First-principles data

A single gallium impurity atom in Heusler Co2FeGe was studied in r2SCAN (remark: it replaces Ge), where its heat of solution at saturation equals -0.07 eV and its change of volume equals -1.1 Å³ per solute atom.

the S1 Te3 Zn4(100) surface [I-42m] (14.7 Å thin film) was studied in PBEsol, where its surface ionization energy equals 4.83 eV.

Y8PdGa2 [C2/m] was studied in r2SCAN, where its interband ε2 (0.5 eV) equals 64, its interband ε2 (0.75 eV) equals 39, its interband ε2 (1 eV) equals 34, its interband ε2 (1.25 eV) equals 28, its interband ε2 (1.5 eV) equals 23 and its interband ε2 (2 eV) equals 18.

Al1 Cu1 S1 Se1 [Cc] was studied in r2SCAN, where its mean Bader basin volume (Cu) equals 14.5 Å³, its mean Bader basin volume (Al) equals 5.8 Å³, its mean Bader basin volume (Se) equals 31.6 Å³ and its mean Bader basin volume (S) equals 27.7 Å³.

Within r2SCAN shifted to the HSE06 gap, Cu1 Mg2 O6 W1 [P1] is found to have a refractive index at 589 nm (perpendicular to the ab plane) of 1.92, a refractive index at 589 nm (at 6° from b) of 2.14 and a refractive index at 589 nm (at 35° from a) of 2.17.

A selenium antisite on the tellurium site (SeTe) in Se2 Te1 Y2 [Immm] (Δμ at the growth limit of lowest defect ΔHf) was studied in r2SCAN+rVV10 with HSE06 band edges, where its formation energy with Fermi level at valence band top (charge +1) equals 0.16 eV and its formation energy with Fermi level at valence band top (charge 0) equals 0.20 eV.

Ag1 La1 Pd1 Y1 [Amm2] was studied in r2SCAN, where its interband ε2 (3 eV) equals 8.0 and its interband ε2 (5 eV) equals 5.1.

Electrons in RbH2PO2 [Pnma] was studied in r2SCAN with spin–orbit coupling, where its Seebeck coefficient at 900 K (doping 1e+18 per cm³) equals -729 μV/K, its Seebeck coefficient at 900 K (doping 1e+19 per cm³) equals -530 μV/K, its Seebeck coefficient at 900 K (doping 1e+20 per cm³) equals -333 μV/K and its Seebeck coefficient at 900 K (doping 1e+21 per cm³) equals -147 μV/K.

Within r2SCAN, Ge1 Li1 Mg1 Pt1 [F-43m] is found to have a colour CIELAB (L*) of 53, a colour CIELAB (a*) of 37, a colour CIELAB (b*) of -17 and a colour CIELAB (C*) of 41.

Within AM05, Ba2 Ca1 Mo1 O6 [C2/m] (remark: doubtful: it includes the strain energy of another functional's geometry) is found to have a formation energy of -2.68 eV per atom.

Dy2Mn3Cu9P7 [P-6] was studied in r2SCAN, where its band centre from the Fermi level (filled shells, P 3p) equals -4.77 eV.

W7Ge [Pm-3] (on the lattice of V7Ge) was studied in rVV10, where its density of states within about 0.2 eV of the Fermi level equals 0.518 states/eV per atom.